{"compound": "amorphous Si53B36Zr11 oxide", "method": "r2SCAN+rVV10", "remark": "a learned potential made the glass; the cells have voids; this method failed its lab check; its conductivities tend to be low", "Allen-Feldman thermal conductivity at 300 K [W/(m K)]": 0.717, "thermal diffusivity at 300 K [mm²/s]": 0.411}
{"compound": "amorphous Si0.78Mg0.22O1.78", "method": "r2SCAN+rVV10", "remark": "a learned potential made the glass; this method failed its lab check; its conductivities tend to be low", "Allen-Feldman thermal conductivity at 300 K [W/(m K)]": 0.876, "thermal diffusivity at 300 K [mm²/s]": 0.496}
{"compound": "amorphous Zn0.8Al0.15In0.05O1.1", "method": "r2SCAN+rVV10", "remark": "a learned potential made the glass; this method failed its lab check; its conductivities tend to be low", "Allen-Feldman thermal conductivity at 300 K [W/(m K)]": 0.740, "thermal diffusivity at 300 K [mm²/s]": 0.277}
{"compound": "amorphous Bi0.46Al0.4Te0.14O1.57", "method": "r2SCAN+rVV10", "remark": "a learned potential made the glass; this method failed its lab check; its conductivities tend to be low", "Allen-Feldman thermal conductivity at 300 K [W/(m K)]": 0.545, "thermal diffusivity at 300 K [mm²/s]": 0.262}
{"compound": "amorphous Si0.75La0.25O1.875", "method": "r2SCAN+rVV10", "remark": "a learned potential made the glass; this method failed its lab check; its conductivities tend to be low", "Allen-Feldman thermal conductivity at 300 K [W/(m K)]": 0.689, "thermal diffusivity at 300 K [mm²/s]": 0.369}
{"compound": "amorphous Ag5Sb32Se63", "method": "r2SCAN+rVV10", "remark": "a learned potential made the glass; this method failed its lab check; its conductivities tend to be low", "Allen-Feldman thermal conductivity at 300 K [W/(m K)]": 0.174, "thermal diffusivity at 300 K [mm²/s]": 0.128}
{"compound": "amorphous Hf0.39Al0.34Si0.27O1.83", "method": "r2SCAN+rVV10", "remark": "a learned potential made the glass; this method failed its lab check; its conductivities tend to be low", "Allen-Feldman thermal conductivity at 300 K [W/(m K)]": 0.776, "thermal diffusivity at 300 K [mm²/s]": 0.339}
{"compound": "amorphous Hf60Zr40 oxide", "method": "r2SCAN+rVV10", "remark": "a learned potential made the glass; this method failed its lab check; its conductivities tend to be low", "Allen-Feldman thermal conductivity at 300 K [W/(m K)]": 0.900, "thermal diffusivity at 300 K [mm²/s]": 0.351}